## MgAl2Te4 in I-4, holes
HSE06+SOC results
Seebeck coefficient at room temperature and a carrier concentration of 1e+18 cm⁻³: 540 μV K⁻¹
Seebeck coefficient at room temperature and a carrier concentration of 1e+19 cm⁻³: 343 μV K⁻¹
Seebeck coefficient at room temperature and a carrier concentration of 1e+20 cm⁻³: 161 μV K⁻¹
Seebeck coefficient at room temperature and a carrier concentration of 1e+21 cm⁻³: 50 μV K⁻¹

## CaFe₂Ga in Pmma
r2SCAN results
magnetic moment: 1.15 μB per atom

## GeSiC in P3m1, uniaxially strained by -1% along [0001]
r2SCAN results
wavenumber of the lowest-lying optical phonon at the Brillouin zone centre (negative if imaginary): 92.43 cm⁻¹

## fluorite-type CuAl2 in Fm-3m
BEEF-vdW results
mean density of states in a window of roughly ±0.4 eV centred on E_F: 0.290 states/eV per atom

## CdHg₄SSe₄(100) slab in I4̄m2, 8.6 Å slab
r2SCAN results
mean nearest-neighbour distance: 2.572 Å
separation of the film's two opposite outermost atomic planes: 7.223 Å
minimum interatomic distance: 2.481 Å

## MgPd2PtO6 in Cmmm, F on O's site, site 4j at 0 0.15 0.5, in equilibrium with the phases into which the crystal would decompose
r²SCAN with HSE06 band edges results
remark: further charges may be stable
formation energy at the VBM for charge state +1: 1.18 eV

## AgMn₂InTe₄ in I4̄2m
r²SCAN+rVV10 results
bulk-to-shear modulus ratio: 3.46
longitudinal sound velocity: 3.31 km s⁻¹
S-wave velocity V_S: 1.51 km s⁻¹
mean acoustic wave velocity: 1.70 km s⁻¹
Debye temperature: 160 K
minimum lattice thermal conductivity κ_min: 0.35 W/(m K)

## NbAl2 in Cmmm
r2SCAN results
interband imaginary permittivity ε″ at 0.5 eV: 18
interband imaginary permittivity ε″ at 0.75 eV: 22
interband imaginary permittivity ε″ at 1 eV: 28
interband imaginary permittivity ε″ at 1.25 eV: 36
interband imaginary permittivity ε″ at 1.5 eV: 27
interband imaginary permittivity ε″ at 2 eV: 16

## BiTeCl/GaSe vdW heterojunction
r²SCAN+rVV10 results
E_b: 10.25 meV/Å²
interlayer separation: 3.406 Å
dipole-induced potential step at the interface: 0.029 eV

## Be₁₅VO₁₆ in P1
r2SCAN results
mass density: 3.19 g/cc
decomposition energy (negative if stable): 97 meV per atom
cohesive energy: 6.18 eV atom⁻¹

## EuAgP(101̄0) slab in P6₃/mmc, top layer a half-occupied layer of Eu, then AgP
r2SCAN results
surface formation energy: 1.04 J/m^2

## a-ZrO₂ with a CoSi overlayer
r²SCAN with HSE06 band edges results
remark: a learned potential made the glass; doubtful
E_F − E_v at the interface: 3.798 eV

## monoclinic ZrO₂, Ge-Ti pair (Ge_Zr–Ti_Zr)
PBE0 results
binding energy E_b for (Ge_Zr–Ti_Zr)⁺ from Ge_Zr⁺ + Ti_Zr⁰ (> 0 is attractive): 0.36 eV
binding energy E_b for (Ge_Zr–Ti_Zr)⁰ from Ge_Zr⁰ + Ti_Zr⁰ (> 0 is attractive): 0.22 eV
binding energy E_b for (Ge_Zr–Ti_Zr)²⁻ from Ge_Zr²⁻ + Ti_Zr⁰ (> 0 is attractive): 0.22 eV
binding energy E_b for (Ge_Zr–Ti_Zr)³⁻ from Ge_Zr²⁻ + Ti_Zr⁻ (> 0 is attractive): -0.14 eV

## K₃LuV₂O₈ in P3̄m1, holes
HSE06+SOC results
Seebeck coefficient at room temperature and a carrier concentration of 1e+18 cm⁻³: 767 μV K⁻¹
Seebeck coefficient at room temperature and a carrier concentration of 1e+19 cm⁻³: 569 μV K⁻¹
Seebeck coefficient at room temperature and a carrier concentration of 1e+20 cm⁻³: 370 μV K⁻¹
Seebeck coefficient at room temperature and a carrier concentration of 1e+21 cm⁻³: 170 μV K⁻¹

## KAg₃ZrSe₄ in P4̄3m
PBEsol results
m_h* (harmonic average over directions): 0.641 m_e
Voigt–Reuss–Hill shear modulus: 3.40 GPa
VRH Young's modulus: 9.89 GPa
second-order elastic constant C11: 54.10 GPa
second-order elastic constant C12: 25.56 GPa

## RbWCl₆ in C2/c
r2SCAN results
volume: 27.8 Å^3/atom

## BaMg₈Al₄ in I4/mmm
r2SCAN results
C11: 103 GPa
C12: 13.0 GPa
C13: 24.0 GPa
C33: 86.5 GPa
C44: 27.7 GPa
C66: 34.0 GPa

## HoIn₃ in Pm3̄m
r2SCAN results
interband imaginary permittivity ε″ at 3 eV: 10
interband imaginary permittivity ε″ at 5 eV: 7.1

## Ag5CuCl8 in I-4
HSE06 results
calculated band gap in one spin channel: 3.42 eV

## Sr₅Al₂F₁₆ in Ccce
r2SCAN results
strongest IR peak position: 624 cm⁻¹
I_IR of the strongest band: 828 km/mol
total infrared absorption intensity: 5925 km/mol
highest polar LO phonon frequency: 685 cm⁻¹

## Rb₂TiSi₆O₁₅ in Cc
r2SCAN results
enthalpy of formation: -2.99 eV atom⁻¹

## RbFe2S3 in Cmcm
r²SCAN shifted to the HSE06 gap results
calculated optical absorption onset relative to E_g: 0.07 eV
E_onset (direct absorption, α = 10/μm): 2.59 eV
589 nm absorption coefficient due to k-conserving transitions: 0.00 per μm
ideal solar cell efficiency for a 0.5 μm thick absorber with direct absorption only: 12.2 %

## Zn3TeO6 in R3
r²SCAN, harmonic results
r2SCAN frequency of the lowest optical mode at Γ (negative values denote imaginary frequencies): 101 cm⁻¹
r2SCAN maximum zone-center phonon frequency without the nonanalytic correction: 697 cm⁻¹
lowest phonon frequency at cell-doubling wave vectors from r2SCAN (negative values denote imaginary modes): 70 cm⁻¹
r2SCAN imaginary soft-mode frequency (most negative value, 0 if none): 0 cm⁻¹
highest r2SCAN phonon frequency: 720 cm⁻¹
mean vibrational frequency from the r²SCAN functional: 348 cm⁻¹

## Sr₃WO₆ in R3̄
r2SCAN results
α_e: 3.49
e⁻ polaron binding energy: 253 meV
averaged LO-phonon energy E_LO: 69 meV